Calculated properties

PBEsol gives F6FeMgSn (C2, No. 5) a total magnetization of 4.00 μB per formula unit.